Computed values

SrPtNi (Imma); vdW-DF3-opt1; cell volume (Z = 4): 214.8 Å³